Calculated properties

[r2SCAN+rVV10] MnPd5Si (space group P4/mmm): unit cell volume = 103.9 Å³, number of atoms in the cell = 7
[r²SCAN] CuAlSnTe4 (space group I-4): cell volume = 444.4 Å³, number of formula units Z = 2
[GGA-PBEsol] LuAl3 (space group P63/mmc): volume of the unit cell = 145.2 Å³, number of formula units Z = 2
[r²SCAN] Ba2In2O5 (space group P4/mmm): conventional cell volume (9 atoms) = 148.1 Å³
[r²SCAN] rock-salt InP (space group Fm-3m): volume of the unit cell (8 atoms) = 166.3 Å³
[GFN1-xTB (tight binding)] Ag2ZnI4 (space group I-4): conventional cell volume (Z = 2) = 502.5 Å³
[HSE] KBrCl2 (space group R-3m): volume of the unit cell (hexagonal axes, 12 atoms) = 364.7 Å³
[HSE] TaRh (space group Pmma): unit-cell volume (Z = 6) = 186.4 Å³
[GGA-PBEsol] IrPt3 (space group Pmmm): cell volume = 59.14 Å³, number of atoms in the cell = 4
[r2SCAN+rVV10] CsTa7Ru8Ge2As4Te2 (space group R-3m): conventional cell volume (hexagonal axes) = 1399 Å³, number of formula units Z = 3
[PBE+SOC] rock-salt HfN (space group Fm-3m): conventional cell volume (Z = 4) = 93.30 Å³
[r²SCAN] Nb5Ge2P (space group I4/mcm): cell volume V = 517.4 Å³, number of atoms in the cell = 32, volume per atom = 16.17 Å³
[r²SCAN] Be4ZnCd3Se8 (space group P1): cell volume = 345.8 Å³, number of formula units Z = 1, volume per atom = 21.61 Å³
[PBE+U] MnCl2 (space group I-42d): conventional cell volume = 407.2 Å³, number of formula units Z = 4
[GGA-PBEsol] CuS (space group F-43m): unit cell volume (Z = 4) = 134.9 Å³, volume per atom = 16.86 Å³
[PET-OMat-S (machine-learned potential)] In3AlGa2P6 (space group P31m): cell volume = 283.2 Å³, number of formula units Z = 1, volume per atom = 23.60 Å³
[GGA-PBE] Sm3Mn2GeSi (space group Pbcm): volume of the conventional unit cell = 601.2 Å³, number of formula units Z = 4
[rVV10] CS2 (space group Cmce): cell volume (Z = 4) = 297.3 Å³
[r²SCAN] SrCoIrP2 (space group I-4m2): cell volume V = 175.5 Å³, number of formula units Z = 2
[r2SCAN+rVV10] Ag2MgSiTe4 (space group I-4): volume of the conventional unit cell (Z = 2) = 491.8 Å³
[DFT-LDA] BiBr3 (space group C2/m): volume of the conventional unit cell = 519.5 Å³, number of formula units Z = 4
[optB88-vdW] AgTeF6 (space group Fm-3m): volume of the unit cell = 649.8 Å³, number of formula units Z = 4
[r²SCAN] Ir5Si3 (space group Pbam): volume of the conventional unit cell = 219.4 Å³, number of formula units Z = 2
[vdW-DF3-opt2] BeAg2HfS4 (space group I-42m): unit cell volume = 333.8 Å³, number of formula units Z = 2